## Al2MgS2Se2 (R-3m, rhombohedral), Se self-interstitial
the study of a defect in DD-RSH-CAM (with r²SCAN+rVV10's lattice and size correction) results
DD-RSH-CAM acceptor transition level of the defect relative to the valence band maximum: 3.05 eV
DD-RSH-CAM depth of the defect's deepest level from the nearer band edge: 0.95 eV

## Mg2P2Se6 (R-3), interstitial H
the study of a defect in DD-RSH-CAM (with r²SCAN+rVV10's lattice and size correction) results
DD-RSH-CAM acceptor transition level of the defect relative to the valence band maximum: 1.72 eV
DD-RSH-CAM depth of the defect's deepest level from the nearer band edge: 1.72 eV
depth of the hydrogen interstitial donor level below the conduction band edge, from DD-RSH-CAM: 1.81 eV
formation energy of interstitial H⁺ with the Fermi level at the valence band maximum (DD-RSH-CAM, H2 gas reference): 0.11 eV